Computed values

Formula	Space group	Theory	Result
YRuGe2	P2_1/m, no. 11	r²SCAN	4d-projected local density of states at the Fermi level per eV per yttrium atom 0.43; 4d-projected local density of states at the Fermi level per eV per ruthenium atom 0.34; 4s-projected local density of states at the Fermi level per eV per germanium atom 0.037; 4p-projected local density of states at the Fermi level per eV per germanium atom 0.19
Cs3P2	C2/c, no. 15	r²SCAN+rVV10	3p-projected local density of states at the Fermi level per eV per phosphorus atom 0.82
Co6Ga5Al	Cmmm, no. 65	r²SCAN	3d-projected local density of states at the Fermi level per eV per cobalt atom 0.45; 4s-projected local density of states at the Fermi level per eV per gallium atom 0.010; 4p-projected local density of states at the Fermi level per eV per gallium atom 0.11; 3p-projected local density of states at the Fermi level per eV per aluminum atom 0.11
Ni6ZnGe	P-6m2	r²SCAN	3d-projected local density of states at the Fermi level per eV per nickel atom 0.82; 3d-projected local density of states at the Fermi level per eV per zinc atom 0.012; 4s-projected local density of states at the Fermi level per eV per germanium atom 0.030; 4p-projected local density of states at the Fermi level per eV per germanium atom 0.16
ScRh4PdGa2	P4/mmm, no. 123	r²SCAN	3d-projected local density of states at the Fermi level per eV per scandium atom 0.18; 4d-projected local density of states at the Fermi level per eV per rhodium atom 1.00; 4d-projected local density of states at the Fermi level per eV per palladium atom 1.30; 4s-projected local density of states at the Fermi level per eV per gallium atom 0.020; 4p-projected local density of states at the Fermi level per eV per gallium atom 0.17
La2NiSi3	Fmmm	r²SCAN	5d-projected local density of states at the Fermi level per eV per lanthanum atom 1.05; 4f-projected local density of states at the Fermi level per eV per lanthanum atom 0.075; 3d-projected local density of states at the Fermi level per eV per nickel atom 0.56; 3p-projected local density of states at the Fermi level per eV per silicon atom 0.26
MnCo2Zn	P4/mmm, no. 123	r²SCAN	3d-projected local density of states at the Fermi level per eV per manganese atom 1.31; 3d-projected local density of states at the Fermi level per eV per cobalt atom 1.23; 3d-projected local density of states at the Fermi level per eV per zinc atom 0.037
ZrMnAl5	P4/mmm	r²SCAN	4d-projected local density of states at the Fermi level per eV per zirconium atom 0.55; 3d-projected local density of states at the Fermi level per eV per manganese atom 0.62; 3p-projected local density of states at the Fermi level per eV per aluminum atom 0.14
BaAu2BiSb	P4/nmm	r²SCAN+rVV10	5d-projected local density of states at the Fermi level per eV per barium atom 0.28; 5d-projected local density of states at the Fermi level per eV per gold atom 0.13; 6s-projected local density of states at the Fermi level per eV per bismuth atom 0.036; 6p-projected local density of states at the Fermi level per eV per bismuth atom 0.57; 5s-projected local density of states at the Fermi level per eV per antimony atom 0.017; 5p-projected local density of states at the Fermi level per eV per antimony atom 0.55
Sr3Ni4Sn4	Immm, no. 71	r²SCAN	4d-projected local density of states at the Fermi level per eV per strontium atom 0.43; 3d-projected local density of states at the Fermi level per eV per nickel atom 0.73; 5s-projected local density of states at the Fermi level per eV per tin atom 0.031; 5p-projected local density of states at the Fermi level per eV per tin atom 0.62
NiGaTe	R-3m, no. 166	r²SCAN+rVV10	3d-projected local density of states at the Fermi level per eV per nickel atom 0.33; 4s-projected local density of states at the Fermi level per eV per gallium atom 0.023; 4p-projected local density of states at the Fermi level per eV per gallium atom 0.20; 5s-projected local density of states at the Fermi level per eV per tellurium atom 0.015; 5p-projected local density of states at the Fermi level per eV per tellurium atom 0.47
La6SiBi2Te3	C2/m, no. 12	r²SCAN+rVV10	5d-projected local density of states at the Fermi level per eV per lanthanum atom 0.59; 4f-projected local density of states at the Fermi level per eV per lanthanum atom 0.084; 3p-projected local density of states at the Fermi level per eV per silicon atom 0.088; 6s-projected local density of states at the Fermi level per eV per bismuth atom 0.002; 6p-projected local density of states at the Fermi level per eV per bismuth atom 0.087; 5s-projected local density of states at the Fermi level per eV per tellurium atom 0.002